{"compound": "NaYTeS", "space_group": "R3m", "method": "r2SCAN+rVV10", "field gradient Vzz (Te) [×10²¹ V/m²]": 4.61, "field gradient's asymmetry (Te)": 0.00, "field gradient Vzz (S) [×10²¹ V/m²]": -1.11, "field gradient's asymmetry (S)": 0.00, "quadrupole coupling size (S) [MHz]": 1.87, "highest NQR line (S) [MHz]": 0.934}
{"compound": "I4/mmm Pr2O2Te(101) on P63/mmc YCuO2(10-10)", "method": "r2SCAN+rVV10 with HSE06 band edges", "remark": "4f levels left out", "valence offset (film less substrate) [eV]": 0.91, "conduction offset (film less substrate) [eV]": -0.77}
{"compound": "EuPtSbO₆", "space_group": "P3̄1c", "method": "r2SCAN", "energy of formation [eV/atom]": -1.77}
{"compound": "BaScPd₂Ga₂", "space_group": "P3̄m1", "method": "PET-MAD-S 1.6 (machine-learned potential)", "lowest optical phonon at the zone centre (negative if imaginary) [cm⁻¹]": 57.69}